Computed values

crystal & functional & work of separation W$_{sep}$ [J m-2] & minimum atom–atom distance between film and substrate [Å] & potential step due to the interface dipole [eV] \\
\hline
hexagonal BN(0001) on a rhombohedral Bi$_{2}$Te$_{3}$(0001) substrate & r2SCAN+rVV10 & 0.28 & 3.73 & -0.19 \\